Simulation summary

Q: What does r²SCAN+D4 give for the (001) NbSeTe surface (space group P2_1/m, No. 11)?
A: The E_vac − EF is 4.84 eV.

Task: estimate the hybrid DFT (HSE06) result for Rb2KCrOF5 (space group Fmm2).
Answer: max. abs. magnetic moment per Cr atom (within atomic spheres) 1.66 Bohr magnetons and max. abs. magnetic moment per O atom (within atomic spheres) 0.17 Bohr magnetons

Q: What does r²SCAN + SOC give for holes in KS2Tm (space group R-3m, No. 166)?
A: The highest power factor normalised by the relaxation time at 300 K is 8.2 ×10¹⁰ W/(m K² s), the highest power factor normalised by the relaxation time at 600 K is 21 ×10¹⁰ W/(m K² s) and the highest power factor normalised by the relaxation time at 900 K is 38 ×10¹⁰ W/(m K² s).

Q: What does DFT (r2SCAN) give for GaPd4Sc5 (space group P4/mmm, No. 123)?
A: The mean Bader charge on scandium atoms is 1.57 e, the mean Bader charge on palladium atoms is -1.62 e and the mean Bader charge on gallium atoms is -1.37 e.

Task: estimate the r²SCAN+rVV10 result for SrSnSe2 (space group P4/mmm).
Answer: E above hull 29 meV per atom, cohesive energy Ec 4.11 eV/atom, crystal density 5.27 g cm⁻³ and ΔHf (incl. SOC) -1.398 eV/atom

Q: What does HSE06 + SOC give for holes in H6Li2O6Pt (space group P-3, No. 147) (remark: The holes are so heavy that they may hop rather than move in bands, which the calculation assumes)?
A: The thermopower at 300 K for a doping level of 1e+18 cm⁻³ is 815 μV/K, the thermopower at 300 K for a doping level of 1e+19 cm⁻³ is 616 μV/K, the thermopower at 300 K for a doping level of 1e+20 cm⁻³ is 418 μV/K and the thermopower at 300 K for a doping level of 1e+21 cm⁻³ is 218 μV/K.

Q: What does DFT (r2SCAN) give for FeHfIr4Zn2 (space group P4/mmm, No. 123)?
A: The Drude plasma energy ħΩ_p is 3.61 eV, the r.m.s. Fermi speed is 6.26 ×10⁵ m/s, the ρ·λ is 24.3 ×10⁻¹⁶ Ω m², the ωp,min is 3.51 eV, the Drude plasma energy (maximum over directions) is 3.66 eV and the electrical resistivity times electron mean free path (ρ·λ) for transport along the best axis is 23.7 ×10⁻¹⁶ Ω m².

Task: estimate the hybrid DFT (HSE06) result for B4Ir2Ta (space group Immm, No. 71).
Answer: enthalpy of formation -0.48 eV/atom